Calculated properties

[r2SCAN] HfAl₄O₈ (C2/m): net magnetization = 0.0 μ_B/atom
[r2SCAN+rVV10] 4H-NbSe₂ (P6̄m2): 1D u_rms(Nb) at 298 K = 0.079 angstrom, 1D u_rms(Se) at 298 K = 0.081 angstrom
[LAK] PtRu₄Ti₃ (Pmmm): N(E) within ~0.2 eV of EF = 0.581 states/eV per atom
[r2SCAN+rVV10] CeNaCsS₃ (P2₁/m): energy above the hull (EAH) = 104 meV/atom, energy of cohesion = 4.29 eV per atom, crystal density = 3.60 g/cm^3
[PBEsol] Cu₅NiMo (Cm), in the CoNiCu₅ lattice: ⟨dNN⟩ = 2.432 angstrom, average distance from the Mo site to its 12 nearest neighbors = 2.550 angstrom
[r2SCAN] Mo₃Ga₃TlO₁₁(0001) surface (P6₃mc) (remark: may be polar): surface energy σ = 1.2 J m-2
[GFN1-xTB (tight binding)] InAl3P3As (Pm): average volume per atom = 23 Å3/atom
[r2SCAN+rVV10] Ga₂La₆ON (Fm3̄m): N(EF) = 0.41 per eV per atom
[r2SCAN+rVV10] CsLuZnSe3 (Cmcm): NN Zn–Se separation = 2.42 angstrom, NN Lu–Se separation = 2.81 angstrom, NN Cs–Se separation = 3.60 angstrom
[r2SCAN+rVV10] ThCsSbTe (R3m): bulk modulus K = 31 GPa
[optB88-vdW] Cs2CdGe3S8 (P212121): heat of formation = -0.8 eV per atom
[r2SCAN+U] Mn₄Y₈Ba₅O₂₁ (I4/m): average volume per atom = 15 Å3/atom
[r2SCAN] Bi₂IrZr₆ (P6̄2m): modulus of elasticity in shear = 61.4 GPa, tensile modulus = 157 GPa, Poisson's ratio σ = 0.28, crystal density = 9.44 g/cm^3, K = 117 GPa, universal anisotropy factor AU = 0.15
[r2SCAN-L] MoW₂GeC₄ (P3m1): average volume per atom = 13 Å3/atom
[r2SCAN+rVV10 with HSE06 band edges] P213 ZrOS(110) on Pnma LaInO3(001), fit 2: VBO (film relative to the substrate) = 0.723 eV, CBO (film relative to the substrate) = -0.144 eV
[HSE06 with spin–orbit coupling] Cd2Sn2Sb3P (C2): undoped conductivity σ divided by scattering time τ at 300 K = 0.0044 ×10¹⁸ per Ω m s, undoped conductivity σ divided by scattering time τ at 600 K = 0.15 ×10¹⁸ per Ω m s, undoped conductivity σ divided by scattering time τ at 900 K = 0.60 ×10¹⁸ per Ω m s